Li2InAlSe3S (Cm) was studied in HSE06, where its ω_max(Γ) of the simulation cell equals 425.8 cm^-1 and its mixing enthalpy with respect to I-42m Li2InAlSe4 and I-42m Li2InAlS4 equals 2.739 meV/atom. Within HSE06, LaLuNb2O8 (I-4) is found to have an ω_max(Γ) of the simulation cell of 826.1 cm^-1. Within PET-OMAD-S+D3(BJ) (machine-learned potential), Sb2Se2S (C2/m) is found to have an ω_max(Γ) of the simulation cell of 220.3 cm^-1. Within PBEsol, BeCdSe2 (P-4m2) is found to have an ω_max(Γ) of the simulation cell of 490.8 cm^-1.